According to r2SCAN, BaTi2O5 (C2) has an elastic modulus c44 of 94.3 GPa, an elastic modulus c55 of 76.6 GPa, an elastic modulus c66 of 86.8 GPa, an elastic modulus c15 of 13.3 GPa, an elastic modulus c25 of -11.4 GPa and an elastic modulus c35 of -1.3 GPa. At the r2SCAN level, InNi6P (R-3m, #166) shows an elastic modulus c11 of 298 GPa, an elastic modulus c12 of 166 GPa, an elastic modulus c13 of 117 GPa, an elastic modulus c33 of 258 GPa, an elastic modulus c44 of 38.0 GPa and an elastic modulus c14 of -18.7 GPa. At the r2SCAN level, K4P2O6·4H2O (Cc, #9) shows an elastic modulus c11 of 58.5 GPa, an elastic modulus c12 of 24.8 GPa, an elastic modulus c13 of 19.4 GPa, an elastic modulus c22 of 46.4 GPa, an elastic modulus c23 of 31.4 GPa and an elastic modulus c33 of 51.3 GPa. At the r2SCAN level, ZrNbSnC (P-3m1) shows an elastic modulus c11 of 231 GPa, an elastic modulus c12 of 70.9 GPa, an elastic modulus c13 of 115 GPa, an elastic modulus c33 of 262 GPa, an elastic modulus c44 of 107 GPa and an elastic modulus c14 of -1.1 GPa. At the r2SCAN level, VNaTeO5 (P21/c, #14) shows an elastic modulus c44 of 22.3 GPa, an elastic modulus c55 of 37.0 GPa, an elastic modulus c66 of 27.8 GPa, an elastic modulus c15 of 11.7 GPa, an elastic modulus c25 of 4.1 GPa and an elastic modulus c35 of 15.8 GPa. At the r2SCAN level, CrDyB4 (Pbam, #55) shows an elastic modulus c11 of 521 GPa, an elastic modulus c12 of 65.3 GPa, an elastic modulus c13 of 72.6 GPa, an elastic modulus c22 of 518 GPa, an elastic modulus c23 of 78.1 GPa and an elastic modulus c33 of 403 GPa. At the r2SCAN level, InIr2Sc (P4/mmm, #123) shows an elastic modulus c11 of 272 GPa, an elastic modulus c12 of 131 GPa, an elastic modulus c13 of 170 GPa, an elastic modulus c33 of 233 GPa, an elastic modulus c44 of 96.5 GPa and an elastic modulus c66 of 113 GPa. According to r2SCAN, In2RhNiLa6 (P-1, #2) has an elastic modulus c44 of 9.9 GPa, an elastic modulus c55 of 10.2 GPa, an elastic modulus c66 of 9.1 GPa, an elastic modulus c14 of 0.5 GPa, an elastic modulus c15 of 7.0 GPa and an elastic modulus c16 of 1.2 GPa. According to r2SCAN, In2Pd3Se2 (R-3m, #166) has an elastic modulus c11 of 101 GPa, an elastic modulus c12 of 61.5 GPa, an elastic modulus c13 of 55.2 GPa, an elastic modulus c33 of 130 GPa, an elastic modulus c44 of 27.0 GPa and an elastic modulus c14 of -10.5 GPa. According to r2SCAN, Ta3LuO9 (P21/m, #11) has an elastic modulus c46 of -5.8 GPa. According to r2SCAN+rVV10, Rb2C6O4Br2·2H2O (P21/c, #14) has an elastic modulus c11 of 24.8 GPa, an elastic modulus c12 of 15.8 GPa, an elastic modulus c13 of 16.9 GPa, an elastic modulus c22 of 47.1 GPa, an elastic modulus c23 of 18.6 GPa and an elastic modulus c33 of 47.9 GPa. According to r2SCAN, ZrPdPtAu (I-4m2) has an elastic modulus c11 of 260 GPa, an elastic modulus c12 of 166 GPa, an elastic modulus c13 of 154 GPa, an elastic modulus c33 of 289 GPa, an elastic modulus c44 of 93.6 GPa and an elastic modulus c66 of 103 GPa. According to r2SCAN, TiZrCSb (P-3m1, #164) has an elastic modulus c11 of 174 GPa, an elastic modulus c12 of 126 GPa, an elastic modulus c13 of 113 GPa, an elastic modulus c33 of 227 GPa, an elastic modulus c44 of 102 GPa and an elastic modulus c14 of -7.9 GPa. According to r2SCAN, Rh3B (Cmcm, #63) has an elastic modulus c44 of 71.3 GPa, an elastic modulus c55 of 91.5 GPa and an elastic modulus c66 of 75.6 GPa. According to r2SCAN, Rh6MgGe4 (P-6m2, #187) has an elastic modulus c11 of 276 GPa, an elastic modulus c12 of 150 GPa, an elastic modulus c13 of 157 GPa, an elastic modulus c33 of 238 GPa and an elastic modulus c44 of 84.8 GPa. According to r2SCAN, Ir4RuCo3 (P4/mmm, #123) has an elastic modulus c11 of 554 GPa, an elastic modulus c12 of 80.3 GPa, an elastic modulus c13 of 222 GPa, an elastic modulus c33 of 407 GPa, an elastic modulus c44 of 215 GPa and an elastic modulus c66 of 135 GPa. According to r2SCAN+U, Cr2CaO4 (Pnma, #62) has an elastic modulus c44 of 127 GPa, an elastic modulus c55 of 101 GPa and an elastic modulus c66 of 101 GPa. At the r2SCAN level, CaMg5Pt2 (Immm) shows an elastic modulus c44 of 13.0 GPa, an elastic modulus c55 of 30.9 GPa and an elastic modulus c66 of 37.7 GPa. At the r2SCAN level, InHf2N (R-3m, #166) shows an elastic modulus c11 of 287 GPa, an elastic modulus c12 of 66.9 GPa, an elastic modulus c13 of 103 GPa, an elastic modulus c33 of 250 GPa, an elastic modulus c44 of 76.1 GPa and an elastic modulus c14 of 24.5 GPa. At the r2SCAN level, Ag2CaGeF8 (P2/m, #10) shows an elastic modulus c46 of 1.4 GPa. At the r2SCAN level, LaPO4 (Cmcm, #63) shows an elastic modulus c44 of 42.2 GPa, an elastic modulus c55 of 11.8 GPa and an elastic modulus c66 of 23.5 GPa. At the r2SCAN level, TiZr2Pb3O9 (Cm, #8) shows an elastic modulus c44 of 69.3 GPa, an elastic modulus c55 of 67.9 GPa, an elastic modulus c66 of 24.5 GPa, an elastic modulus c15 of 1.4 GPa, an elastic modulus c25 of 9.1 GPa and an elastic modulus c35 of 20.0 GPa. According to r2SCAN+rVV10, Y6AsTe3Se2 (C2/m, #12) has an elastic modulus c46 of 25.6 GPa. According to r2SCAN, Au7Mg (I4/mmm, #139) has an elastic modulus c11 of 166 GPa, an elastic modulus c12 of 127 GPa, an elastic modulus c13 of 127 GPa, an elastic modulus c33 of 170 GPa, an elastic modulus c44 of 37.3 GPa and an elastic modulus c66 of 35.6 GPa.